{"formula": "InGa2N2As", "sg": "P3m1", "case": "under 5 GPa", "xc": "OFR2", "density of states within about 0.2 eV of the Fermi level [states/eV per atom]": 0.086}